Calculated properties

## TaTiB4 (P6/mmm)
DFT-PBEsol results
conventional cell volume: 52.11 Å³
number of atoms in the cell: 6

## PbSiH3 (P-3m1)
r²SCAN+rVV10 results
unit cell volume: 198.9 Å³
number of formula units Z: 2

## YIn2 (P4/nmm)
DFT-PBEsol results
cell volume (Z = 2): 152.1 Å³

## GdTeSe2O (P4/nmm)
DFT-HSE06 results
conventional cell volume: 224.4 Å³
number of formula units Z: 2

## KAgPb2 (Cmcm)
DFT-r2SCAN results
unit cell volume: 485.9 Å³
number of formula units Z: 4

## In2PSb (P3m1)
MACE-MPA-0 (machine-learned potential) results
volume of the conventional unit cell: 124.6 Å³
number of atoms in the cell: 4

## CsKTe (F-43m)
DFT-PBEsol results
conventional cell volume: 613.2 Å³
number of formula units Z: 4
volume per atom: 51.10 Å³

## In2Te3 (Imm2)
PBE0 results
conventional cell volume: 372.2 Å³
number of atoms in the cell: 10
volume per atom: 37.22 Å³